First-principles data

[r²SCAN with spin–orbit coupling] TcCsF8 [P4/nmm, tetragonal]: spin-orbit-induced spin splitting in the valence band = 0.00 meV, valence-band spin-splitting coefficient α = 0.00 eV Å, spin splitting of the conduction band = 0.00 meV, spin-splitting coefficient α_CB = 0.00 eV Å
[HSE06 with spin–orbit coupling] La2BaO4 [Pnma, orthorhombic], p-type transport: peak relaxation-time-normalized power factor at 600 K = 12 ×10¹⁰ W/(m K² s), peak relaxation-time-normalized power factor at 900 K = 13 ×10¹⁰ W/(m K² s)